Computed values

trigonal calcium bismuth indium chloride (CaBiInCl₆) (No. 163) by HSE06 => theoretical band gap 3.7 eV
tetragonal lithium copper cobalt fluoride (LiCuCoF₆) (No. 102) by HSE06 => theoretical band gap 2.9 eV